## (112̄2) U₂Al surface (No. 191)
r2SCAN results
surface formation energy: 1.5 J m-2

## Sr₃Ca₃As₄P₂ (No. 189), neutral strontium vacancy defect, 36-atom supercell
HSE06 results
remark: doubtful
total magnetic moment per cell: 0.496 μB
maximum local spin moment: 0.144 μB